DFT results

Within LDA, LiHfIrSn (F-43m) is found to have an average volume per atom of 15.9 Å3/atom.